Compound & Symmetry & Case & Method & Result \\
\hline
BaCaPt2Sn4 & Amm2, orthorhombic & - & r²SCAN & colour CIELAB (L*) 73; colour CIELAB (a*) 0.00; colour CIELAB (b*) 0.00; colour CIELAB (C*) 0.00 \\
Ag2S2Se2SiSr & C2, monoclinic & n-type carriers & HSE06 + SOC & Seebeck coefficient at 600 K (doping 1e+18 per cm³) -410 μV/K; Seebeck coefficient at 600 K (doping 1e+19 per cm³) -219 μV/K; Seebeck coefficient at 600 K (doping 1e+20 per cm³) -78 μV/K \\
P4/mmm TiAl(110) on Im-3m W(100), fit 3 & - & - & r2SCAN+rVV10 & work of separation 4.70 J/m²; shortest distance across 2.50 Å; contact potential -0.278 eV \\
AsInSe & Pnma, orthorhombic & - & ensemble Monte Carlo (on r2SCAN's valleys corrected by HSE06) & drift velocity of electrons at 100 kV/cm 0.71 10⁷ cm/s \\